{"compound": "Ni9Zn7Sb8", "space_group": "Fm-3m", "method": "DFT-PBE", "cell volume (96 atoms) [Å³]": 1613}
{"compound": "tetragonal Hf5MoSi4", "space_group": "P4/m", "method": "PET-OMat-S (machine-learned potential)", "unit cell volume [Å³]": 174.0, "number of formula units Z": 1, "volume per atom [Å³]": 17.40}
{"compound": "hexagonal magnesium nitride chloride", "space_group": "P63/mmc", "method": "DFT-PBEsol", "unit cell volume [Å³]": 110.8, "number of formula units Z": 2}
{"compound": "wurtzite SiGe", "space_group": "P63mc", "method": "DFT-PBE", "volume of the conventional unit cell [Å³]": 87.71, "number of formula units Z": 2}
{"compound": "tetragonal Ca5Pd2Ge", "space_group": "I4/mcm", "method": "DFT-r2SCAN", "unit cell volume [Å³]": 847.4, "number of atoms in the cell": 32}
{"compound": "orthorhombic Ca4PdCu3", "space_group": "Pmm2", "method": "DFT-r2SCAN", "unit-cell volume (Z = 1) [Å³]": 188.6}
{"compound": "AgTe3", "space_group": "Im-3m", "method": "PET-OMAD-S (machine-learned potential)", "unit cell volume (8 atoms) [Å³]": 219.0}
{"compound": "monoclinic Sn5Si4Ge", "space_group": "Cm", "method": "DFT-r2SCAN", "unit cell volume [Å³]": 545.9, "number of formula units Z": 2, "volume per atom [Å³]": 27.29}
{"compound": "Ga2AlSb3", "space_group": "P63mc", "method": "DFT-HSE06", "unit cell volume (12 atoms) [Å³]": 348.8}
{"compound": "PbSn2ZnSe4", "space_group": "Cm", "method": "DFT (LDA)", "unit cell volume (16 atoms) [Å³]": 413.8}
{"compound": "orthorhombic CdHg2S2Se", "space_group": "Cmc21", "method": "DFT-HSE06", "unit-cell volume [Å³]": 649.0, "number of formula units Z": 4, "volume per atom [Å³]": 27.04}
{"compound": "stannite Cu2ZnGeS4", "space_group": "I-42m", "method": "PET-MAD-S 1.6 (machine-learned potential)", "cell volume [Å³]": 296.9, "number of atoms in the cell": 16}